With GGA-PBEsol, we obtain for Rh2TiAs (Fm-3m) a unit-cell volume (Z = 4) of 229.3 Å³ and a volume per atom of 14.33 Å³. Calculations on Ni4PdCo3 (Cm) with EAM (force field) yield a unit-cell volume (16 atoms) of 185.4 Å³. With EAM (force field), we obtain for gamma-CuTi (P4/nmm) a cell volume of 59.41 Å³, a number of formula units Z of 2 and a volume per atom of 14.85 Å³. Calculations on wurtzite InAs with r²SCAN yield a unit cell volume of 114.0 Å³ and a number of formula units Z of 2. With GGA-PBE, we obtain for cubic FeGe a unit cell volume (8 atoms) of 101.4 Å³. Calculations on InCu2 (Fd-3m) with r2SCAN+rVV10 yield a unit cell volume of 346.2 Å³ and a number of atoms in the cell of 24. With r²SCAN, we obtain for ZrPdSe2 (P3m1) a unit-cell volume of 88.96 Å³ and a number of formula units Z of 1. With GGA-PBEsol, we obtain for PbSiGe2 (P3m1) a unit cell volume of 104.1 Å³, a number of formula units Z of 1 and a volume per atom of 26.02 Å³. With GGA-PBE, we obtain for BiCuF4 (Cmmm) a cell volume of 194.0 Å³ and a number of atoms in the cell of 12. Calculations on Zn3HgS3Te (R3m) with PET-MAD-S 1.6+D3(BJ) (machine-learned potential) yield a unit-cell volume (hexagonal axes, 24 atoms) of 541.9 Å³. With vdW-DF-cx, we obtain for CaC2-type BaO2 a unit cell volume (Z = 2) of 98.94 Å³. With GGA-PBEsol, we obtain for Co2RuTa (P4/mmm) a unit cell volume of 50.08 Å³ and a number of atoms in the cell of 4. Calculations on Rb3Sc3CrTe8 (R-3m) with r2SCAN+rVV10 yield a unit-cell volume (hexagonal axes) of 1544 Å³ and a number of formula units Z of 3. With SG4, we obtain for Ga4AsP2Bi (P-42m) a unit cell volume (Z = 1) of 185.1 Å³. With r²SCAN, we obtain for NbTaCs6S8 (P-43m) a unit cell volume of 603.5 Å³, a number of formula units Z of 1 and a volume per atom of 37.72 Å³. With AM05, we obtain for Mg4SnS4Te (R3m) a unit cell volume (hexagonal axes, Z = 3) of 620.3 Å³ and a volume per atom of 20.68 Å³. With HISS, we obtain for Cd3S2Se (Imm2) a volume of the conventional unit cell of 313.7 Å³ and a number of formula units Z of 2. Calculations on SnHgAg2S2Te2 (Fmm2) with HSE yield a volume of the conventional unit cell of 938.3 Å³ and a number of formula units Z of 4. With r²SCAN, we obtain for Pt6Ca2B (Fm-3m) a cell volume V (Z = 4) of 573.1 Å³. With r2SCAN+rVV10, we obtain for VSnCsO4 (P3m1) a unit cell volume of 150.4 Å³ and a number of formula units Z of 1. Calculations on TiZrCa2O6 (Fm-3m) with MACE-MPA-0 (machine-learned potential) yield a unit cell volume of 521.3 Å³ and a number of formula units Z of 4. Calculations on Fe2BaTe3 (Cmcm) with DFT-LDA yield a cell volume V (Z = 4) of 625.7 Å³. Calculations on Pd7Ge (Fm-3m) with r²SCAN yield a conventional cell volume (32 atoms) of 474.6 Å³. Calculations on ordered Hf0.5Ti0.5S2 (I41/amd) with GGA-PBEsol yield a conventional cell volume (24 atoms) of 517.8 Å³. Calculations on PtZrGe2 (Pmn21) with MACE-MPA-0 (machine-learned potential) yield a unit cell volume (8 atoms) of 147.6 Å³ and a volume per atom of 18.45 Å³. With GGA-PBEsol, we obtain for SnIn2Ca (P4/mmm) a conventional cell volume of 100.9 Å³ and a number of atoms in the cell of 4. Calculations on Th5SiBi3 (P63/mcm) with r2SCAN+rVV10 yield a unit cell volume of 527.0 Å³, a number of atoms in the cell of 18 and a volume per atom of 29.28 Å³. With SevenNet-l3i5 (machine-learned potential), we obtain for PrOF (P4/nmm) a cell volume V (6 atoms) of 83.06 Å³. With r²SCAN, we obtain for InCu2BO4 (I-4) a unit cell volume (Z = 2) of 171.4 Å³. Calculations on Au9MnNb2 (P4/mmm) with optPBE-vdW (remark: doubtful) yield a unit cell volume (Z = 1) of 218.3 Å³ and a volume per atom of 18.19 Å³. With GGA-PBEsol, we obtain for MoReO6 (P4mm) a unit-cell volume (Z = 1) of 108.0 Å³ and a volume per atom of 13.50 Å³. Calculations on NiMg2Sc (I4/mmm) with r²SCAN yield a conventional cell volume of 300.6 Å³, a number of atoms in the cell of 16 and a volume per atom of 18.79 Å³.